1. Ni4SrO8 [R-3m, #166], start: r²SCAN+U: G0W0 from r2SCAN+U with spin-orbit coupling energy separation between spin-up and spin-down CBMs from one-shot GW on r2SCAN+U with spin-orbit interaction 0.00 eV